TiAg2CaS4 (No. 121)
functional: hybrid DFT (HSE06)
calculated smallest valence-to-conduction band separation at the same k-point: 2.51 eV
bandgap calculated with spin–orbit coupling (SOC): 2.31 eV

Cu3SbS3 (P212121)
functional: DFT (r2SCAN)
K0: 46 GPa